{"compound": "Ni₃N(0001) [P6₃22]/CaO(100) [Fm3̄m] interface", "method": "r²SCAN+rVV10", "shortest distance across [Å]": 1.93, "interface dipole [eV]": 3.45}